Calculated properties

formula & symmetry & theory & result \\
\hline
Pd5In & P-62m & MACE-MPA-0 (machine-learned potential) & volume of the conventional unit cell (Z = 1) 97.34 Å³ \\
Mg2Sc2Zr & I4/mmm & DFT (r2SCAN) & volume of the unit cell 234.9 Å³; number of atoms in the cell 10 \\
TaMo$_2$Pt & Ama2, no. 40 & PET-MAD-S 1.6 (machine-learned potential) & cell volume 256.1 Å³; number of formula units Z 4 \\
ordered Hf$_{0.5}$Ti$_{0.5}$O$_2$ & I4$_1$/a, no. 88 & DFT (PBEsol) & cell volume 250.3 Å³; number of atoms in the cell 24; volume per atom 10.43 Å³ \\